cubic Laves phase ZrZn2, -3% uniaxial strain along [001] / DFT-PBEsol / resistivity times mean free path, ρλ (along c): 9.883 10⁻¹⁶ Ω m² / energy relative to the unstrained cell: 7.127 meV/atom / uniaxial stress, positive in tension: -4.844 GPa
Bi2MgTiO6 (No. 14) / DFT-r2SCAN / net moment: 0.0 μB per atom
KInO (No. 12) / r2SCAN+rVV10 / calculated band gap: 0.6 eV
matlockite-type CaHBr / DFT-HSE06 / calculated band gap: 5.2 eV